First-principles data

formula & space group & theory & remark & mixing enthalpy with respect to P21/c IrSbP and P21/c IrBiP [meV atom⁻¹] \\
\hline
BiIr2P2Sb & P2_1 & HSE12 & doubtful: it includes the strain energy of another functional's geometry & 9.056 \\